Simulation summary

Sr3Zn2P4 (space group C2/m), at 600 K by r2SCAN meta-GGA => κL,a 1.5 W m⁻¹ K⁻¹, κL along b 2.0 W m⁻¹ K⁻¹, lattice part of the thermal conductivity along c 1.4 W m⁻¹ K⁻¹
Cr7 Ni1 O12 (space group R3c, no. 161) by r²SCAN+U => ΔEf -2.19 eV atom⁻¹
Co(0001)/CaCO3(10−14) (calcite structure) interface by r²SCAN+rVV10 with HSE06 band edges => n-type Schottky barrier 3.83 eV
CoRhIr (space group Imm2) by r2SCAN meta-GGA => principal component of the electric field gradient at the cobalt site -1.54 ×10²¹ V/m², asymmetry parameter η of the Co EFG tensor 0.67, magnitude of CQ(Co) 15.6 MHz, highest ν_NQR(Co) 3.18 MHz, principal component of the electric field gradient at the rhodium site -0.75 ×10²¹ V/m²
Ba1 Ca1 La2 O5 (space group Immm, no. 71) by DFT (PBEsol) (remark: without LO-TO splitting) => highest phonon wavenumber at q = 0 (without LO–TO splitting) 688 cm⁻¹
In1 S1 (space group R3m, no. 160) by r²SCAN+rVV10 => effective mass of conduction electrons within the a–b plane 0.21 m_e, electron mass parallel to the c-axis 0.16 m_e; vs lab value: In1 S1 (orthorhombic, Pnnm): electron mass = 0.4 m_e
Hf2 N3 Sc2 (space group C2/m, no. 12) by r2SCAN meta-GGA => calculated density 8.77 g/cc, decomposition energy ΔEd (compound minus competing phases) 71 meV/atom, E_coh 6.82 eV atom⁻¹, Fermi-level density of states 0.28 per eV per atom
Cu1 Pd1 Se2 (space group P-1, no. 2) by r2SCAN meta-GGA => ρλ figure of merit along the worst transport axis 80.8 ×10⁻¹⁶ Ω m²